{"formula": "Sr2MgMoO6 (strontium magnesium molybdate)", "sg": "I4/m", "case": "Pr_Sr center", "xc": "r2SCAN with HSE06 band edges", "remark": "further charges may be stable; Its formation energy is below zero at every Fermi level, so either the crystal takes up this defect in bulk, or a competing phase that would limit it isn't listed", "zero phonon line (hole capture at charge 0) [eV]": 2.94, "relaxation energy (hole capture at charge 0) [eV]": 0.81, "mean phonon energy (hole capture at charge 0) [meV]": 75, "lower bound on the Huang Rhys factor (hole capture at charge 0)": 10.7, "classical barrier to nonradiative capture (hole capture at charge 0) [eV]": 1.41, "emission peak if radiative (hole capture at charge 0) [eV]": 2.13}
{"formula": "a-Zr55Ta25Si20", "xc": "r2SCAN", "remark": "a learned potential made the glass; not converged", "thermopower at 300 K [μV/K]": 0.5}
{"formula": "Pd2In3", "sg": "P-3m1", "case": "-2% [11-20] uniaxial strain", "xc": "HSE06", "lowest optical phonon at the zone centre (negative if imaginary) [cm⁻¹]": 88.80}
{"formula": "Cu9V4O18Cl2", "sg": "P-1", "xc": "r2SCAN+U", "other spins edge below the valence band top [eV]": 0.31, "other spins edge above the conduction band bottom [eV]": 0.04}
{"formula": "VMoO5 (vanadyl molybdate)", "sg": "P-1", "xc": "r2SCAN+U", "energy above hull [meV/atom]": 33, "density [g/cm³]": 3.37}
{"formula": "Mo2ZnC", "sg": "P-6m2", "xc": "PBEsol+DMFT", "largest lasting moment of a d shell in the paramagnet [μB]": 0.064, "largest instantaneous moment of a d shell [μB]": 1.757, "mass enhancement of the quasiparticles": 1.103}
{"formula": "ordered ZnGa0.5Al0.5", "sg": "Pmma", "xc": "r2SCAN", "elastic constant (C11) [GPa]": 126, "elastic constant (C12) [GPa]": 67.7, "elastic constant (C13) [GPa]": 54.5, "elastic constant (C22) [GPa]": 117, "elastic constant (C23) [GPa]": 53.1, "elastic constant (C33) [GPa]": 149}
{"formula": "Mo5Ge3", "sg": "I4/mcm", "xc": "PBEsol", "formation energy [eV/atom]": -0.17}